Simulation summary

At the r2SCAN level, intermetallic V6GaAl2 in P-1 shows a N(E_F) of 0.79 per eV per atom.
At the PBEsol level, Ba2Sc2Ag2S4TeSe in Amm2 shows a conduction-band effective mass of 0.93 m_0.
At the r2SCAN level, LiIrTeO6 in P-31c shows an average QTAIM charge of Li of 0.93 e, an average QTAIM charge of Ir of 2.06 e, an average QTAIM charge of Te of 3.28 e and an average QTAIM charge of O of -1.04 e.
According to PBEsol+D3, Al2BAs3 in P3m1 has a volume per atom of 19.6 Å3/atom.
At the r²SCAN+U+rVV10 level, Cs2VBr4Cl2 in Fmmm shows a saturation magnetisation μ_0M_s of 0.041 T.
According to PBEsol, La7Ni3 in P63mc has a resistivity of a square wire of width 8 nm at room temperature of 237.6 μΩ-cm.
At the r2SCAN level, orthorhombic Y2W3O12 in Pbcn shows an average QTAIM charge of Y of 2.37 e, an average QTAIM charge of W of 3.00 e and an average QTAIM charge of O of -1.14 e.
According to r2SCAN, Y8P3NSe3 in R-3m has a K_0 of 82 GPa.